Simulation summary

* Bi2O3 (bismuth trioxide) (R-3c): vdW-DF2 unit cell volume (hexagonal axes) 535.2 Å³, number of formula units Z 6
* TlAuI2 (I-42m): r2SCAN+rVV10 unit cell volume (Z = 4) 581.3 Å³
* In3AlB8 (P6/mmm): PET-MAD-S 1.6 (machine-learned potential) unit cell volume 131.5 Å³, number of formula units Z 1
* Ac4O5Te (I-4m2): r²SCAN unit cell volume (20 atoms) 454.0 Å³
* V3WN4 (P-6m2): r²SCAN unit cell volume (Z = 1) 71.52 Å³
* Sr2GeO4 (strontium orthogermanate) (P2_1/c): rigid-ion Morse (force field) unit cell volume (28 atoms) 435.2 Å³
* Zr3Os (I-42m): r²SCAN unit cell volume (32 atoms) 665.3 Å³
* Al2Sn2SeS3 (Fmm2): r²SCAN unit cell volume 782.7 Å³, number of formula units Z 4, volume per atom 24.46 Å³
* TaMnNi6 (P4/mmm): BEEF-vdW unit cell volume 96.64 Å³, number of formula units Z 1, volume per atom 12.08 Å³
* CrTaN2 (Cm): PBEsol (remark: not the ground state) unit cell volume (Z = 2) 87.54 Å³
* Hf6CO (P312): r²SCAN unit cell volume (8 atoms) 140.4 Å³
* CdIn4Sn4 (Cm): OFR2 unit cell volume 461.5 Å³, number of formula units Z 2
* WAsO4 (Amm2): HSE06 unit cell volume (Z = 2) 187.0 Å³
* InAlSb2 (R3m): SevenNet-0+D3(BJ) (machine-learned potential) unit cell volume (hexagonal axes) 383.7 Å³, number of formula units Z 3, volume per atom 31.97 Å³
* Na3LaCl6 (R-3): PBEsol unit cell volume (hexagonal axes) 842.4 Å³, number of formula units Z 3, volume per atom 28.08 Å³
* Ir5Zn3 (Cmmm): vdW-DF2 unit cell volume 248.9 Å³, number of formula units Z 2
* Tl3AsS4 fangite: optB86b-vdW unit cell volume 878.4 Å³, number of atoms in the cell 32
* Sb2GaP2As (Cm): PBE+D3(BJ) unit cell volume 640.7 Å³, number of formula units Z 4
* Ti3S4 (P6_3/m): r²SCAN unit cell volume (Z = 2) 265.3 Å³
* wurtzite zinc(II) sulfide: r2SCAN+rVV10 unit cell volume (Z = 2) 77.45 Å³
* Mg4ZnO5 (C2/m): SG4 unit cell volume 187.9 Å³, number of formula units Z 2, volume per atom 9.397 Å³
* MoReS3Se (P3m1): rev-vdW-DF2 unit cell volume (6 atoms) 111.1 Å³
* GaSi3 (C2/m): r²SCAN unit cell volume (160 atoms) 3226 Å³
* LaZn2Ga2 (I4/mmm): r²SCAN unit cell volume (Z = 2) 194.8 Å³
* SnGeSi2O8 (Imm2): PBEsol unit cell volume 224.1 Å³, number of formula units Z 2
* LiTi2S4 (Fd-3m): PBE unit cell volume 1050 Å³, number of atoms in the cell 56
* Mo7CrN8 (P3m1): SevenNet-l3i5 (machine-learned potential) unit cell volume 160.4 Å³, number of formula units Z 1
* Ca2IrInN (P4/mmm): r²SCAN unit cell volume 99.82 Å³, number of formula units Z 1
* MnCo5 (P-3m1): r²SCAN unit cell volume 68.04 Å³, number of formula units Z 1
* InGaAl4P6 (P1): r²SCAN unit cell volume (12 atoms) 254.6 Å³
* BiMn2O5 (Pbam): r2SCAN+U unit cell volume 374.1 Å³, number of atoms in the cell 32
* Y3MnAl3Ge2 (P-62m): MACE-MPA-0 (machine-learned potential) unit cell volume (Z = 1) 179.3 Å³